Zn2NBr (Pna2_1) was studied in r²SCAN, where its E_form equals -0.52 eV atom⁻¹. Within MACE-MPA-0 (machine-learned potential), Ti2V3Pd (R-3m) (keeping the Ti2V3Ni lattice) is found to have a lowest zone-center optical phonon frequency (negative if imaginary) of 114.8 cm^-1.